## Bi2CdS4 (space group C2/m)
r2SCAN+rVV10 results
cell volume: 366.7 Å³
number of formula units Z: 2
volume per atom: 26.19 Å³

## FeNi2MgN (space group P4/mmm)
DFT-PBEsol results
cell volume: 53.10 Å³
number of atoms in the cell: 5
volume per atom: 10.62 Å³

## MnAu5 (space group Amm2)
DFT-PBEsol results
cell volume (12 atoms): 199.3 Å³

## HfZrN2 (space group P-6m2)
DFT-PBEsol results
cell volume (4 atoms): 46.27 Å³